- orthorhombic Ba₄GeSiS₈ [Pmc2₁]: r2SCAN+rVV10 Vzz at the Ge nucleus 2.43 ×10²¹ V/m², EFG asymmetry (Ge) 0.08, absolute value of eQV_zz/h at the germanium nucleus 11.5 MHz, highest NQR transition frequency for Ge 1.92 MHz, Vzz at the Si nucleus 0.30 ×10²¹ V/m², EFG asymmetry (Si) 0.87
- orthorhombic SnGaZnSb₃ [Imm2]: r2SCAN+rVV10 total magnetic moment per atom 0.00 μ_B/atom
- Sc2Ni2Rh4C [I4/mmm]: r2SCAN computed energy band gap 0.00 eV
- cubic SnS₂ [Fd-3m]: r2SCAN largest ωLO among the polar modes 336 1/cm
- Sr5Ta4O15 [P-3c1], Sr migration by the vacancy mechanism, charge: 2, path: the easiest: r2SCAN on a learned potential's paths activation barrier for hopping 0.67 eV
- tetragonal ordered Rb₂Se₀.₈S₀.₂ [I4/m]: r2SCAN+rVV10 B0 17 GPa
- rhombohedral Ti₈C₅ [R-3m]: r2SCAN E_form -0.85 eV atom⁻¹
- tetragonal Li₂GeVO₅ [P4/nmm]: r2SCAN+U energy above hull (E_hull) 3 meV atom⁻¹, density ρ 3.78 g/cm³